First-principles data

| Crystal | Symmetry | Functional | Volume of the conventional unit cell [Å³] | Number of formula units Z | Volume per atom [Å³] |
|---|---|---|---|---|---|
| UCuPO | #129 | DFT (PBEsol) | 111.5 | 2 | 13.93 |